First-principles data

Within r2SCAN, a neutral Pt-on-Si antisite (next to 4 Mo and 2 Pt) in MoPt2Si3 (Pmc21) (24-atom cell) is found to have a density of states within about 0.4 eV of the Fermi level of 0.337 states/eV per atom.
CrB2 (P63/mmc) was studied in PBEsol, where its density of states within about 0.4 eV of the Fermi level equals 0.377 states/eV per atom.
A cadmium dopant on an aluminum site (Cd(Al)) (site 2 of 2) in trigonal ordered Sc4.5Al1.5N (No. 164) (1 in 6) was studied in r2SCAN, where its density of states within about 0.4 eV of the Fermi level equals 0.736 states/eV per atom.
Within PBEsol, a molybdenum dopant on a vanadium site (Mo(V)) in hexagonal vanadium diboride (1 in 8) is found to have a density of states within about 0.4 eV of the Fermi level of 0.389 states/eV per atom.
Within r²SCAN+rVV10, a neutral oxygen interstitial (O(i)) in tetragonal V4CrCo (No. 123) (24-atom cell) is found to have a density of states within about 0.4 eV of the Fermi level of 0.909 states/eV per atom.
Within LDA, a neutral Ni-on-Zn antisite (site 1 of 5) in Y2NiZn7 (P-4m2) (30-atom cell) is found to have a density of states within about 0.4 eV of the Fermi level of 0.607 states/eV per atom.
A tantalum dopant on a scandium site (Ta(Sc)) in rhombohedral Sc2Pd4ZnIn (No. 166) (1 in 8) was studied in r²SCAN+SOC, where its density of states within about 0.4 eV of the Fermi level equals 0.517 states/eV per atom.
Within HSE06, a neutral ruthenium vacancy defect (Vac(Ru)) in tetragonal Y2RuCoSi2 (No. 115) (24-atom cell) is found to have a density of states within about 0.4 eV of the Fermi level of 0.391 states/eV per atom.
orthorhombic HfMoGe (No. 62) was studied in r²SCAN+SOC, where its density of states within about 0.4 eV of the Fermi level equals 0.410 states/eV per atom.
Within MGGAC, HfZrAsP (P-6m2) is found to have a density of states within about 0.4 eV of the Fermi level of 0.280 states/eV per atom.
Within PBEsol, tetragonal BaPt2Al2 (No. 139) is found to have a density of states within about 0.4 eV of the Fermi level of 0.504 states/eV per atom.
A neutral carbon interstitial (C(i)) in hexagonal Ti3Ta2Ge3 (No. 193) (32-atom cell) was studied in PBEsol, where its density of states within about 0.4 eV of the Fermi level equals 0.593 states/eV per atom.
Within HSE06, neutral ruthenium on the aluminum site (Ru(Al)) (site 1 of 6) in orthorhombic WRuCu2Al6 (No. 38) (30-atom cell) is found to have a density of states within about 0.4 eV of the Fermi level of 0.335 states/eV per atom.
Ba2SrLa3Ca6 (I4mm) (-1.5% biaxial strain in the (110) plane) was studied in PBEsol, where its density of states within about 0.4 eV of the Fermi level equals 1.492 states/eV per atom, its energy relative to the unstrained cell equals 1.165 meV/atom and its mean in-plane stress, positive in tension equals -0.300 GPa.
Fe4Pd4Pt5 (I4/m) was studied in r2SCAN, where its density of states within about 0.4 eV of the Fermi level equals 0.570 states/eV per atom, its spin polarisation near the Fermi level equals -50.01 % and its largest spin moment on one atom equals 3.526 μB.
monoclinic Sr6Y3CdAg5 (No. 12) (far pair) was studied in HSE06, where its density of states within about 0.4 eV of the Fermi level equals 0.737 states/eV per atom.